Computed values

Crystal; Symmetry; System; Method; Remark; Result
Au6Ag2Zn3; C2/m; Mg substituting for Ag, 1 in 6; r2SCAN; -; substitution energy -1.1 eV
CsAsSeS5; Pmn21, no. 31; -; r²SCAN+rVV10; -; energy above competing phases 41 meV/atom
CoTi2WN5; P3m1, no. 156; -; r2SCAN; -; volume 10 Å³/atom
GaTeCl; P21/m, no. 11; -; PET-OMat-S+D3(BJ) (machine-learned potential); -; lowest optical phonon at the zone centre (negative if imaginary) 52.36 cm⁻¹
KInBr4; Pnna, no. 52; Sn_In; HSE06; -; "transition level above valence band (+1/0) 2.40 eV; transition level below conduction band (+1/0) 1.70 eV; transition level above valence band (0/-1) 2.62 eV; transition level below conduction band (0/-1) 1.48 eV"
Cu4Au5In; P4/mmm, no. 123; -; r2SCAN; -; states at the Fermi level 0.28 per eV per atom
inverse Heusler Mn2NiGe; -; -; r2SCAN; -; "states at the Fermi level per eV per atom of its element (Mn 3d) 0.55; states at the Fermi level per eV per atom of its element (Ni 3d) 0.52; states at the Fermi level per eV per atom of its element (Ge 4s) 0.026; states at the Fermi level per eV per atom of its element (Ge 4p) 0.25"
W3GeSi2; P4/mmm; -; TM; doubtful: it includes the strain energy of another functional's geometry; formation energy 0.1 eV/atom
HfNi4P2; P42/mnm, no. 136; (100) facet, terminated by Hf over Ni; r2SCAN; -; work function 3.7 eV
Ba14Sn3As12; R3, no. 146; -; r²SCAN+SOC; -; "valence spin splitting 7 meV; valence spin splitting coefficient α 0.16 eV Å; conduction spin splitting 12 meV; conduction spin splitting coefficient α 0.10 eV Å"
Co2AlSi2; P-3m1, no. 164; -; r2SCAN; -; "elastic constant C33 444.6 GPa; elastic constant C44 91.08 GPa; Poisson's ratio (Hill average) 0.259; longitudinal speed of sound in a polycrystal 7.915 km/s; transverse speed of sound in a polycrystal 4.516 km/s; elastic Debye temperature 652.0 K"
Rb3Ho2BiS6; C2/m; -; HSE06; 4f levels left out; theoretical band gap 3.5 eV
Au2HgGeS2Te2; C2, no. 5; on the lattice of Ag2HgGeS2Te2; MACE-MPA-0 (machine-learned potential); -; lowest optical phonon at the zone centre (negative if imaginary) 20.29 cm⁻¹
Ba2ZnN2; I4/mmm; (110) surface, ending in Ba2ZnN2 over Ba2ZnN2; r2SCAN; -; "filled surface states above valence top 0.18 eV; tensile surface stress averaged over directions 0.9 N/m"
Ag3Hg2In3Se8; P-4, no. 81; -; PET-OMat-S (machine-learned potential); -; formation energy -0.4 eV/atom
NaNiIO6; P312, no. 149; hole carriers; r²SCAN+SOC; The holes are so heavy that they may hop rather than move in bands, which the calculation assumes; "Seebeck coefficient at 300 K (doping 1e+18 per cm³) 730 μV/K; Seebeck coefficient at 300 K (doping 1e+19 per cm³) 532 μV/K; Seebeck coefficient at 300 K (doping 1e+20 per cm³) 337 μV/K; Seebeck coefficient at 300 K (doping 1e+21 per cm³) 168 μV/K"